- V5WRu6 in P2/m: DFT (r2SCAN) ⟨V_Bader⟩(V) 9.4 Å^3, ⟨V_Bader⟩(W) 14.7 Å^3, ⟨V_Bader⟩(Ru) 17.1 Å^3
- AgPN2 in I-42d: hybrid DFT (HSE06) optical dielectric constant 5.21, refractive index n 2.28, birefringence 0.048, reflectivity below the band gap 0.153, electronic dipole polarizability 6.15 Å³ per formula unit